RhCoP (F-43m) by r2SCAN meta-GGA -> formation energy -0.60 eV per atom
LiAlBr₄ (lithium tetrabromoaluminate) (P-42c) by r²SCAN+rVV10 -> distance to the next valence band 0.13 eV
KCaLaCl6 (P-31c) by r²SCAN+rVV10 -> field gradient Vzz (Cl) -2.78 ×10²¹ V/m², field gradient's asymmetry (Cl) 0.19, quadrupole coupling size (Cl) 5.49 MHz, highest NQR line (Cl) 2.76 MHz
PdMn₂Sc₃Ge₃ (Amm2) by r2SCAN meta-GGA (remark: not the ground state; doubtful) -> lowest optical phonon at the zone centre (negative if imaginary) 93.47 cm⁻¹
C₁₈H₁₂BeN₂O₂S₂ (Aea2) by r²SCAN+rVV10 -> electrons per atom (filled shells, N 2p) 3.5, band centre from the valence band top (filled shells, N 2p) -5.46 eV, electrons per atom (filled shells, H 1s) 0.7, band centre from the valence band top (filled shells, H 1s) -6.38 eV, electrons per atom (filled shells, C 2p) 2.8, band centre from the valence band top (filled shells, C 2p) -5.22 eV
La₃Si₂ (Immm) by r2SCAN meta-GGA -> unscreened plasma energy of free electrons 2.67 eV, least unscreened plasma energy over polarisations 2.04 eV, lowest plasmon 12.48 eV, plasmonic quality −ε1/ε2 at 633 nm 0.04, sunlight absorbed by an opaque piece 46 %, daylight through a 10 nm film 29 %
B1 quicklime by LAK -> lattice constant a 4.819 Å [expt.: a = 4.8 Å (sodium chloride structure, 298 K)]
ZnRh₂Co (P4/mmm) by r2SCAN meta-GGA (remark: metallic, and in good metals electrons carry most of the heat) -> bulk over shear modulus 2.42, longitudinal sound speed 5.56 km/s, transverse sound speed 2.87 km/s, mean sound speed 3.21 km/s, Debye temperature 405 K, minimum lattice thermal conductivity 1.1 W/(m K)
AgOsTh₂ (P2₁/m) by r2SCAN meta-GGA -> formation energy -0.29 eV per atom
monoclinic gallium(III) sulfide by r²SCAN, without spin-orbit coupling, averaged at 300 K, over all directions -> mean hole mass 1.47 mₑ
Cs₃HF₂ (I4/mmm) by r²SCAN+rVV10 -> energy above hull 9 meV/atom, cohesive energy 3.11 eV/atom, density 4.43 g/cm³
AuCuCa₄ (C2/c) by r2SCAN meta-GGA -> nearest neighbours (Ca–Cu) 2.94 Å, nearest neighbours (Ca–Au) 3.05 Å